Computed values

hybrid DFT (HSE06) predicts that monoclinic Ag3NiPd [P2/m] (remark: doubtful) has a cell volume V of 161.0 Å³ and a number of formula units Z of 2.